Calculated properties

1. ScB3C3 in R-3c: r²SCAN total spin moment 0.00 μB/formula unit
2. monoclinic IrOsSbTeSeS in Pc, monoclinic: r²SCAN M_tot per f.u. 0.00 Bohr magnetons
3. RhCo3N in Pm-3m: r2SCAN+SOC magnetic moment 6.45 μB per formula unit
4. orthorhombic LuSi (lutetium monosilicide) in Cmcm, orthorhombic: r²SCAN magnetic moment per formula unit 0.00 μB
5. triclinic KCrSi3O8 in P-1, triclinic: r²SCAN (remark: another spin order may be lower) net magnetic moment 3.00 μB per formula unit
6. CdMn2SnO6 in R3: OFR2 net magnetic moment 8.0 μB per formula unit
7. orthorhombic CaAgAsO4 in Pnma, orthorhombic: r²SCAN total magnetic moment per formula unit 0.00 μB
8. monoclinic H4MnS2Cl2 in C2/m, monoclinic: rev-vdW-DF2 (remark: another spin order may be lower) magnetic moment per formula unit 5.00 μB
9. cubic Mn2Co2OF6 in Fd-3m, cubic: r²SCAN (remark: another spin order may be lower) net magnetic moment 16.01 μB/formula unit
10. zinc-blende GeSi in F-43m, cubic: HSE total spin moment per formula unit 0.00 μB
11. monoclinic K2YbHgF6 in C2, monoclinic: r²SCAN magnetic moment 0.00 μB/formula unit
12. ThP2 in P4/nmm: r2SCAN+rVV10 magnetic moment per formula unit 0.00 μB
13. monoclinic Ca4P2Se in Cc, monoclinic: r²SCAN magnetic moment per formula unit 0.00 μB
14. rhombohedral SrCa2Cd2As2Se2 in R-3m, rhombohedral: r²SCAN magnetic moment 0.00 μB per formula unit
15. hexagonal Nb2Mn3Rh in P63/mmc, hexagonal: r²SCAN magnetic moment 0.00 μB per formula unit
16. rhombohedral NaPF6 (sodium hexafluorophosphate) in R-3m, rhombohedral: r²SCAN total spin moment 0.00 μB per formula unit